crystal	space group	case	theory	result
monoclinic AlGeSc2	P21/m	-	DFT-r2SCAN	distance to the convex hull 83 meV per atom; atomisation energy per atom 4.58 eV per atom; density of states at the Fermi energy 0.60 per eV per atom; unenhanced Sommerfeld coefficient γ 5.64 mJ/(mol K²); theoretical density 3.93 g/cm3
hexagonal Fe3GaSi2	P6/mmm	-	PBEsol+DMFT	Sommerfeld parameter γ 99.66 mJ/(mol K²)
orthorhombic CoFe5Ti6	Cmmm	-	DFT-r2SCAN	distance to the convex hull 9 meV per atom; atomisation energy per atom 4.93 eV per atom; density of states at the Fermi energy 0.37 per eV per atom; unenhanced Sommerfeld coefficient γ 10.4 mJ/(mol K²); theoretical density 6.72 g/cm3
orthorhombic F2MgO2Sn	Pmma	element: Sn	PBEsol, harmonic, at constant volume	constant-volume heat capacity at 298 K (PBEsol, harmonic approximation) 118.2 J/(mol K)